Q: What does r2SCAN+rVV10 give for Ca$_{3}$In$_{2}$Bi$_{4}$ (Pnnm, orthorhombic)?
A: The band centre from the Fermi level (filled shells, Bi 6p) is -2.26 eV.

Task: estimate the r2SCAN+rVV10 result for La5AsS4 (I4/mmm).
Answer: band centre from the Fermi level (filled shells, As 4p) -2.62 eV, electrons per atom (filled shells, S 3p) 4.5 and band centre from the Fermi level (filled shells, S 3p) -4.59 eV